DFT results

InScTe3 in Cmc2_1 by G0W0@r2SCAN, before the exciton → calculated band gap by G0W0, before the exciton 1.48 eV